First-principles data

Task: estimate the revPBE result for IrCo3SiGe in Pm (remark: another spin order may be lower).
Answer: magnetic moment 1.94 μB/formula unit

Q: What does DFT (r2SCAN) give for Co3Cu3S8 in R-3m?
A: The magnetic moment is 0.00 μB/formula unit.

Q: What does rev-vdW-DF2 give for Cr2S2ClI in Pmm2?
A: The magnetic moment is 6.0 μB/formula unit.

Q: What does r²SCAN+U give for VAg2F6 in P4_2/mnm?
A: The magnetic moment is 0.00 μB/formula unit.

Task: estimate the DFT (r2SCAN) result for Al2MgK4SiO8 in P-4.
Answer: magnetic moment 0.00 μB/formula unit

Task: estimate the DFT (r2SCAN) result for Sm2Rh2Pb in P4/mbm (remark: 4f moments left out).
Answer: magnetic moment 0.00 μB/formula unit

Q: What does hybrid DFT (HSE06) give for CuMo2O7 in P2/c?
A: The magnetic moment is 0.00 μB/formula unit.

Task: estimate the DFT (r2SCAN) result for tetragonal SrTiO3 in I4/mcm.
Answer: magnetic moment 0.00 μB/formula unit